DFT results

Within r²SCAN, In2Ni15La2 [R-3m] is found to have a volume of the conventional unit cell (hexagonal axes) of 780.9 Å³ and a number of atoms in the cell of 57.

holmium mononitride [Fm-3m] was studied in optB86b-vdW, where its conventional cell volume (8 atoms) equals 113.9 Å³.

Within N12, Ni2Zr2Y [I4/mmm] is found to have a conventional cell volume of 196.1 Å³ and a number of atoms in the cell of 10.

cubic rubidium telluride was studied in PET-OMAD-S (machine-learned potential), where its unit cell volume (Z = 4) equals 599.1 Å³.